First-principles data

Cu2InAlSe4 [Ama2] was studied in AK13, where its spectral reflectance at 589 nm equals 22.88 %, its real part of the complex refractive index at 589 nm equals 2.771, its k (589 nm) equals 0.388, its real part of the complex refractive index at 193 nm equals 2.544 and its k (193 nm) equals 1.519. Within PBEsol, Fe4Co3PdB4 [Amm2, #38] is found to have a spectral reflectance at 589 nm of 56.25 %, a real part of the complex refractive index at 589 nm of 3.272, a k (589 nm) of 3.416, a real part of the complex refractive index at 193 nm of 1.615 and a k (193 nm) of 1.982.